{"formula": "GeSbS", "sg": "Pnna", "case": "valence-band holes", "xc": "HSE06 with spin–orbit coupling", "highest power factor over relaxation time (300 K) [×10¹⁰ W/(m K² s)]": 14, "highest power factor over relaxation time (600 K) [×10¹⁰ W/(m K² s)]": 25, "highest power factor over relaxation time (900 K) [×10¹⁰ W/(m K² s)]": 30}
{"formula": "non-crystalline Ge30Sb15Te18Se37 (at.%)", "xc": "r2SCAN+rVV10", "remark": "a learned potential made the glass; this method failed its lab check; its conductivities tend to be low", "Allen-Feldman thermal conductivity (100 K) [W/(m K)]": 0.148, "Allen-Feldman thermal conductivity (150 K) [W/(m K)]": 0.156, "Allen-Feldman thermal conductivity (200 K) [W/(m K)]": 0.160, "Allen-Feldman thermal conductivity (250 K) [W/(m K)]": 0.161, "Allen-Feldman thermal conductivity (400 K) [W/(m K)]": 0.163, "Allen-Feldman thermal conductivity (500 K) [W/(m K)]": 0.163}
{"formula": "La3FeSi3", "sg": "C2/m", "xc": "DFT (r2SCAN)", "field gradient Vzz (Fe) [×10²¹ V/m²]": -0.75, "field gradient's asymmetry (Fe)": 0.41}
{"formula": "ScRuSi2", "sg": "Pnma", "xc": "DFT (r2SCAN)", "nearest neighbours (Ru–Si) [Å]": 2.37, "nearest neighbours (Sc–Si) [Å]": 2.77}
{"formula": "Hf2TaVGe2", "sg": "Immm", "xc": "DFT (r2SCAN)", "permittivity at 633 nm (ε1)": 1.3, "permittivity at 633 nm (ε2)": 24}
{"formula": "monoclinic Nb6C5", "sg": "C2/m", "xc": "DFT (r2SCAN)", "resistivity at 300 K [μΩ cm]": 35.0}
{"formula": "ScZrGe", "sg": "P4/nmm", "xc": "DFT (r2SCAN)", "permittivity at 633 nm (ε1)": 8.2, "permittivity at 633 nm (ε2)": 20}
{"formula": "Y5Ru4Pd", "sg": "P4/mmm", "xc": "DFT (r2SCAN)", "field gradient Vzz (Pd) [×10²¹ V/m²]": -4.91, "field gradient's asymmetry (Pd)": 0.00, "quadrupole coupling size (Pd) [MHz]": 78.4, "highest NQR line (Pd) [MHz]": 23.5}
{"formula": "ZnFe2S4", "sg": "Ama2", "xc": "DFT (r2SCAN)", "magnetic moment [μB/atom]": 0.00}
{"formula": "CuZn2AlS4", "sg": "I-4", "xc": "r2SCAN+rVV10 with independent particles and HSE06's gap, at 589 nm", "birefringence at 589 nm, if that lies below the direct gap": 0.012, "refractive index at 589 nm, if that lies below the direct gap": 2.42}
{"formula": "GaAl6PAs6", "sg": "R3m", "case": "neutral As antisite on the Al site (As_Al) (site 3 of 6), relative to the pure elements, supercell of 42 atoms", "xc": "DFT-LDA", "remark": "doubtful: it includes the strain energy of another functional's geometry", "formation energy [eV]": 2.33}
{"formula": "langasite-type Ca3Al3NbSi2O14", "case": "substitutional N on the O site (N_O), Wyckoff position 6g (0.09, 0.23, 0.76)", "xc": "r2SCAN with HSE06 band edges", "zero phonon line (electron capture at charge 0) [eV]": 3.36, "relaxation energy (electron capture at charge 0) [eV]": 1.58, "mean phonon energy (electron capture at charge 0) [meV]": 66, "lower bound on the Huang Rhys factor (electron capture at charge 0)": 23.9, "classical barrier to nonradiative capture (electron capture at charge 0) [eV]": 0.50, "emission peak if radiative (electron capture at charge 0) [eV]": 1.78}
{"formula": "BaGa2As2O7", "sg": "R32", "xc": "DFT (r2SCAN)", "mean Bader basin volume (Ba) [Å³]": 26.2, "mean Bader basin volume (Ga) [Å³]": 9.1, "mean Bader basin volume (As) [Å³]": 20.8, "mean Bader basin volume (O) [Å³]": 17.1}
{"formula": "In5AlAsP3Sb2", "sg": "Pm", "xc": "MN15", "remark": "doubtful: it includes the strain energy of another functional's geometry", "energy of mixing from In5AlP4Sb2 and In5AlAs4Sb2 in the Pm structure [meV/atom]": -0.674}
{"formula": "Na2BiInTe4", "sg": "P2/m", "xc": "r2SCAN shifted to the HSE06 gap with spin–orbit coupling", "computed onset above band gap [eV]": 0.74, "onset of direct absorption at 10 per μm [eV]": 1.56, "direct absorption at 589 nm [per μm]": 26, "efficiency of an ideal solar cell 0.5 μm thick by direct absorption [%]": 8.6}
{"formula": "Zr2CrRh", "sg": "Cmmm", "xc": "PBEsol+DMFT", "largest lasting moment of a d shell in the paramagnet [μB]": 1.266, "largest instantaneous moment of a d shell [μB]": 2.341, "mass enhancement of the quasiparticles": 1.878}
{"formula": "InGaN2", "sg": "I-42d", "xc": "DFT (r2SCAN)", "rms displacement at 298 K (In, c) [Å]": 0.070, "rms displacement at 298 K (In, perpendicular to c) [Å]": 0.066, "rms displacement at 298 K (Ga, c) [Å]": 0.064, "rms displacement at 298 K (Ga, perpendicular to c) [Å]": 0.063, "rms displacement at 298 K (N, c) [Å]": 0.071, "rms displacement at 298 K (N, perpendicular to c) [Å]": 0.069}
{"formula": "Nd(OH)2Cl", "sg": "P2_1/m", "xc": "DFT (r2SCAN)", "mean on site force constant (Nd) [N/m]": 208, "mean on site force constant (O) [N/m]": 372, "mean on site force constant (H) [N/m]": 281, "mean on site force constant (Cl) [N/m]": 56}
{"formula": "Li2GaAlO4", "sg": "I-4", "xc": "LDA+U", "volume [Å³/atom]": 10.0}
{"formula": "CuAu2Zn6", "sg": "Immm", "xc": "DFT (r2SCAN)", "reflectance (450 nm) [%]": 63, "reflectance (550 nm) [%]": 81, "reflectance (633 nm) [%]": 84, "reflectance (650 nm) [%]": 84}
{"formula": "PbS2", "sg": "P-3m1", "xc": "HSE06+D3", "computed band gap [eV]": 0.84}
{"formula": "Cu2SnSe2S", "sg": "Cmc2_1", "xc": "r2SCAN with spin–orbit coupling", "remark": "The undoped crystal's own electrons and holes change the coefficient by 10 μV/K or more up to 10¹⁹ per cm³ at 300 K, up to 10²⁰ at 600 K and up to 10²⁰ at 900 K, and the second set's often at heavier doping and lower temperature too. Those values, of which some even have their sign reversed, hang on the gap, and on giving electrons and holes the same relaxation time. r2SCAN usually makes a gap too narrow. HSE06 gives these bands a gap of 0.43 eV", "undoped Seebeck coefficient with scattering by density of states (300 K) [μV/K]": -83, "undoped Seebeck coefficient with scattering by density of states (600 K) [μV/K]": -55, "undoped Seebeck coefficient with scattering by density of states (900 K) [μV/K]": -42}
{"formula": "Al(OH)2Cl·2H2O", "sg": "C2/c", "case": "electrons", "xc": "r2SCAN with spin–orbit coupling", "Seebeck coefficient at 600 K (doping 1e+18 per cm³) [μV/K]": -491, "Seebeck coefficient at 600 K (doping 1e+19 per cm³) [μV/K]": -296, "Seebeck coefficient at 600 K (doping 1e+20 per cm³) [μV/K]": -122}
{"formula": "CuGaF6", "sg": "C2/m", "xc": "r2SCAN+rVV10", "mean Bader charge (Cu) [e]": 1.78, "mean Bader charge (Ga) [e]": 2.21, "mean Bader charge (F) [e]": -0.67}